Calculated properties

* Na₂Np₂O₇ (sodium dineptunate) in C2/m, #12: r2SCAN+U energy above hull (E_hull) 0.0 meV/atom, crystallographic density Dx 6.71 g/cm3